First-principles data

| formula | space group | system | theory | result |
|---|---|---|---|---|
| Al1 B1 Ge1 O4 | Pnma | temperature: 300 | r2SCAN meta-GGA | maximum directional lattice thermal conductivity at 300 K from the Boltzmann transport equation with r2SCAN 17.70 W/(m·K); isotopically pure average lattice thermal conductivity at 300 K (r2SCAN, BTE) 11.91 W/(m·K); 4ph scattering rate Γ_4ph normalised by the total rate for heat-carrying modes at 300 K (BTE with r2SCAN force constants) 3 %; MFP below which phonons contribute 50% of κ_lat at 300 K (r²SCAN, BTE) 65.9 nm |
| O7 Pt2 Sc2 | Fd-3m | temperature: 300, grain: 20 | r2SCAN meta-GGA | maximum directional lattice thermal conductivity at 300 K from the Boltzmann transport equation with r2SCAN 15.02 W/(m·K); isotopically pure average lattice thermal conductivity at 300 K (r2SCAN, BTE) 15.05 W/(m·K); 4ph scattering rate Γ_4ph normalised by the total rate for heat-carrying modes at 300 K (BTE with r2SCAN force constants) 5 %; MFP below which phonons contribute 50% of κ_lat at 300 K (r²SCAN, BTE) 160.6 nm |
| BaGa2Te4 | Cccm | temperature: 300, grain: 50 | r2SCAN meta-GGA | maximum directional lattice thermal conductivity at 300 K from the Boltzmann transport equation with r2SCAN 2.44 W/(m·K); κ_lat along the lowest-conductivity axis (T = 300 K, BTE, r²SCAN) 1.05 W/(m·K); highest-to-lowest directional ratio of lattice thermal conductivity κ_l at 300 K obtained by solving the BTE with r2SCAN force constants 2.32; isotopically pure average lattice thermal conductivity at 300 K (r2SCAN, BTE) 1.58 W/(m·K); average phonon linewidth-to-frequency ratio at 300 K from the Boltzmann transport equation with r2SCAN 1.5 %; proportion of κ_L due to wave-like phonon tunnelling at 300 K (Boltzmann equation, r2SCAN) 5 % |
| KScO2 | R-3m | - | r2SCAN meta-GGA | maximum directional lattice thermal conductivity at 300 K from the Boltzmann transport equation with r2SCAN 11.31 W/(m·K); MFP below which phonons contribute 50% of κ_lat at 300 K (r²SCAN, BTE) 15.8 nm; isotopically pure average lattice thermal conductivity at 300 K (r2SCAN, BTE) 10.01 W/(m·K) |
| In2Se3 | C2/m | temperature: 300 | r2SCAN meta-GGA | maximum directional lattice thermal conductivity at 300 K from the Boltzmann transport equation with r2SCAN 1.93 W/(m·K); κ_lat along the lowest-conductivity axis (T = 300 K, BTE, r²SCAN) 0.42 W/(m·K); highest-to-lowest directional ratio of lattice thermal conductivity κ_l at 300 K obtained by solving the BTE with r2SCAN force constants 4.58; isotopically pure average lattice thermal conductivity at 300 K (r2SCAN, BTE) 1.02 W/(m·K); average phonon linewidth-to-frequency ratio at 300 K from the Boltzmann transport equation with r2SCAN 4.8 %; proportion of κ_L due to wave-like phonon tunnelling at 300 K (Boltzmann equation, r2SCAN) 16 % |
| wolframite-type ScTaO4 | P2/c | temperature: 300 | r2SCAN meta-GGA | maximum directional lattice thermal conductivity at 300 K from the Boltzmann transport equation with r2SCAN 12.07 W/(m·K); isotopically pure average lattice thermal conductivity at 300 K (r2SCAN, BTE) 9.57 W/(m·K); 4ph scattering rate Γ_4ph normalised by the total rate for heat-carrying modes at 300 K (BTE with r2SCAN force constants) 3 %; MFP below which phonons contribute 50% of κ_lat at 300 K (r²SCAN, BTE) 43.3 nm; lattice thermal conductivity κ_a at 300 K from r2SCAN BTE calculations 9.63 W/(m·K); phonon thermal conductivity along b at 300 K from r²SCAN Boltzmann transport calculations 7.05 W/(m·K) |
| chalcopyrite copper aluminum disulfide | I-42d | temperature: 300 | r2SCAN meta-GGA | maximum directional lattice thermal conductivity at 300 K from the Boltzmann transport equation with r2SCAN 7.11 W/(m·K); isotopically pure average lattice thermal conductivity at 300 K (r2SCAN, BTE) 7.06 W/(m·K); 4ph scattering rate Γ_4ph normalised by the total rate for heat-carrying modes at 300 K (BTE with r2SCAN force constants) 15 %; MFP below which phonons contribute 50% of κ_lat at 300 K (r²SCAN, BTE) 316.4 nm |
| Ca1 Nb2 O11 P2 | C2/c | - | r2SCAN meta-GGA | maximum directional lattice thermal conductivity at 300 K from the Boltzmann transport equation with r2SCAN 3.53 W/(m·K); MFP below which phonons contribute 50% of κ_lat at 300 K (r²SCAN, BTE) 13.4 nm; isotopically pure average lattice thermal conductivity at 300 K (r2SCAN, BTE) 2.91 W/(m·K); 4ph scattering rate Γ_4ph normalised by the total rate for heat-carrying modes at 300 K (BTE with r2SCAN force constants) 12 % |
| BaSr3Cu8O16 | Cmmm | temperature: 300 | r2SCAN meta-GGA | maximum directional lattice thermal conductivity at 300 K from the Boltzmann transport equation with r2SCAN 26.17 W/(m·K); isotopically pure average lattice thermal conductivity at 300 K (r2SCAN, BTE) 10.86 W/(m·K); 4ph scattering rate Γ_4ph normalised by the total rate for heat-carrying modes at 300 K (BTE with r2SCAN force constants) 11 %; MFP below which phonons contribute 50% of κ_lat at 300 K (r²SCAN, BTE) 14.0 nm |
| Cu2CoRhO4 | P-3m1 | temperature: 300 | r2SCAN meta-GGA | maximum directional lattice thermal conductivity at 300 K from the Boltzmann transport equation with r2SCAN 66.86 W/(m·K); isotopically pure average lattice thermal conductivity at 300 K (r2SCAN, BTE) 66.38 W/(m·K); 4ph scattering rate Γ_4ph normalised by the total rate for heat-carrying modes at 300 K (BTE with r2SCAN force constants) 13 %; MFP below which phonons contribute 50% of κ_lat at 300 K (r²SCAN, BTE) 88.9 nm |
| Li2SrTiO4 | I-42m | - | r2SCAN meta-GGA | maximum directional lattice thermal conductivity at 300 K from the Boltzmann transport equation with r2SCAN 4.99 W/(m·K); MFP below which phonons contribute 50% of κ_lat at 300 K (r²SCAN, BTE) 15.7 nm; isotopically pure average lattice thermal conductivity at 300 K (r2SCAN, BTE) 4.95 W/(m·K); 4ph scattering rate Γ_4ph normalised by the total rate for heat-carrying modes at 300 K (BTE with r2SCAN force constants) 7 % |
| Bi1 O3 Sb1 | Pna21 | temperature: 300 | r2SCAN meta-GGA | maximum directional lattice thermal conductivity at 300 K from the Boltzmann transport equation with r2SCAN 1.47 W/(m·K); κ_lat along the lowest-conductivity axis (T = 300 K, BTE, r²SCAN) 0.67 W/(m·K); highest-to-lowest directional ratio of lattice thermal conductivity κ_l at 300 K obtained by solving the BTE with r2SCAN force constants 2.18; isotopically pure average lattice thermal conductivity at 300 K (r2SCAN, BTE) 1.13 W/(m·K); average phonon linewidth-to-frequency ratio at 300 K from the Boltzmann transport equation with r2SCAN 4.6 %; proportion of κ_L due to wave-like phonon tunnelling at 300 K (Boltzmann equation, r2SCAN) 28 % |
| rutile germanium dioxide | P42/mnm | temperature: 300 | r2SCAN meta-GGA | maximum directional lattice thermal conductivity at 300 K from the Boltzmann transport equation with r2SCAN 62.17 W/(m·K); κ_lat along the lowest-conductivity axis (T = 300 K, r²SCAN) 38.97 W/(m·K); lattice thermal conductivity anisotropy κ_max/κ_min at 300 K (r2SCAN) 1.6; isotopically pure average lattice thermal conductivity at 300 K (r2SCAN, BTE) 49.28 W/(m·K); average phonon linewidth-to-frequency ratio at 300 K from the Boltzmann transport equation with r2SCAN 0.9 %; MFP below which phonons contribute 50% of κ_lat at 300 K (r²SCAN, BTE) 62.0 nm |
| Al2 Ni1 O6 Sr1 | P-31m | temperature: 300 | r²SCAN+U | maximum directional lattice thermal conductivity at 300 K from the Boltzmann transport equation with r2SCAN 28.90 W/(m·K); κ_lat along the lowest-conductivity axis (T = 300 K, r²SCAN) 12.64 W/(m·K); lattice thermal conductivity anisotropy κ_max/κ_min at 300 K (r2SCAN) 2.3; isotopically pure average lattice thermal conductivity at 300 K (r2SCAN, BTE) 23.93 W/(m·K); average phonon linewidth-to-frequency ratio at 300 K from the Boltzmann transport equation with r2SCAN 0.6 %; MFP below which phonons contribute 50% of κ_lat at 300 K (r²SCAN, BTE) 30.9 nm |
| O12 Tl6 U1 | R-3 | temperature: 300 | r2SCAN meta-GGA | maximum directional lattice thermal conductivity at 300 K from the Boltzmann transport equation with r2SCAN 2.81 W/(m·K); isotopically pure average lattice thermal conductivity at 300 K (r2SCAN, BTE) 2.42 W/(m·K); r2SCAN average phonon linewidth-to-frequency ratio at 300 K 5.3 %; wave-like tunneling fraction of the lattice thermal conductivity at 300 K calculated with r2SCAN 28 %; 4ph scattering rate Γ_4ph normalised by the total rate for heat-carrying modes at 300 K (BTE with r2SCAN force constants) 10 %; MFP below which phonons contribute 50% of κ_lat at 300 K (r²SCAN, BTE) 24.3 nm |
| karrooite (magnesium dititanate) | - | - | r2SCAN meta-GGA | maximum directional lattice thermal conductivity at 300 K from the Boltzmann transport equation with r2SCAN 10.90 W/(m·K); MFP below which phonons contribute 50% of κ_lat at 300 K (r²SCAN, BTE) 66.7 nm; isotopically pure average lattice thermal conductivity at 300 K (r2SCAN, BTE) 10.00 W/(m·K); 4ph scattering rate Γ_4ph normalised by the total rate for heat-carrying modes at 300 K (BTE with r2SCAN force constants) 7 % |
| Ba2 Br2 O1 | Ibam | temperature: 300 | r²SCAN+rVV10 | maximum directional lattice thermal conductivity at 300 K from the Boltzmann transport equation with r2SCAN 1.76 W/(m·K); isotopically pure average lattice thermal conductivity at 300 K (r2SCAN, BTE) 1.17 W/(m·K); 4ph scattering rate Γ_4ph normalised by the total rate for heat-carrying modes at 300 K (BTE with r2SCAN force constants) 13 %; MFP below which phonons contribute 50% of κ_lat at 300 K (r²SCAN, BTE) 8.4 nm |
| Cs1 P1 | P212121 | temperature: 300 | r²SCAN+rVV10 | maximum directional lattice thermal conductivity at 300 K from the Boltzmann transport equation with r2SCAN 0.97 W/(m·K); κ_lat along the lowest-conductivity axis (T = 300 K, BTE, r²SCAN) 0.32 W/(m·K); highest-to-lowest directional ratio of lattice thermal conductivity κ_l at 300 K obtained by solving the BTE with r2SCAN force constants 3.06; isotopically pure average lattice thermal conductivity at 300 K (r2SCAN, BTE) 0.54 W/(m·K); mean relative phonon linewidth at 300 K (dispersion-corrected r2SCAN) 3.9 %; proportion of κ_lat due to interband phonon tunnelling at 300 K (r2SCAN with vdW interactions) 16 % |
| platinum dioxide (PtO2) | C2/m | temperature: 300 | r2SCAN meta-GGA | maximum directional lattice thermal conductivity at 300 K from the Boltzmann transport equation with r2SCAN 145.48 W/(m·K); κ_lat along the lowest-conductivity axis (T = 300 K, BTE, r²SCAN) 23.28 W/(m·K); highest-to-lowest directional ratio of lattice thermal conductivity κ_l at 300 K obtained by solving the BTE with r2SCAN force constants 6.25; isotopically pure average lattice thermal conductivity at 300 K (r2SCAN, BTE) 70.76 W/(m·K); average phonon linewidth-to-frequency ratio at 300 K from the Boltzmann transport equation with r2SCAN 0.5 %; proportion of κ_L due to wave-like phonon tunnelling at 300 K (Boltzmann equation, r2SCAN) 0.0 % |
| lead(II) oxide (PbO) | P213 | temperature: 300 | r2SCAN meta-GGA | maximum directional lattice thermal conductivity at 300 K from the Boltzmann transport equation with r2SCAN 5.23 W/(m·K); isotopically pure average lattice thermal conductivity at 300 K (r2SCAN, BTE) 5.24 W/(m·K); 4ph scattering rate Γ_4ph normalised by the total rate for heat-carrying modes at 300 K (BTE with r2SCAN force constants) 7 %; MFP below which phonons contribute 50% of κ_lat at 300 K (r²SCAN, BTE) 49.4 nm |
| dolomite-type barium titanium borate | R-3 | temperature: 300 | r2SCAN meta-GGA | maximum directional lattice thermal conductivity at 300 K from the Boltzmann transport equation with r2SCAN 3.45 W/(m·K); κ_lat along the lowest-conductivity axis (T = 300 K, BTE, r²SCAN) 0.86 W/(m·K); highest-to-lowest directional ratio of lattice thermal conductivity κ_l at 300 K obtained by solving the BTE with r2SCAN force constants 4.02; isotopically pure average lattice thermal conductivity at 300 K (r2SCAN, BTE) 2.62 W/(m·K); r2SCAN average phonon linewidth-to-frequency ratio at 300 K 5.2 %; MFP below which phonons contribute 50% of κ_lat at 300 K (r²SCAN, BTE) 2.1 nm |
| B2 Na1 O6 Ta1 | R-3 | temperature: 300 | r2SCAN meta-GGA | maximum directional lattice thermal conductivity at 300 K from the Boltzmann transport equation with r2SCAN 8.32 W/(m·K); isotopically pure average lattice thermal conductivity at 300 K (r2SCAN, BTE) 6.34 W/(m·K); 4ph scattering rate Γ_4ph normalised by the total rate for heat-carrying modes at 300 K (BTE with r2SCAN force constants) 11 %; MFP below which phonons contribute 50% of κ_lat at 300 K (r²SCAN, BTE) 26.1 nm |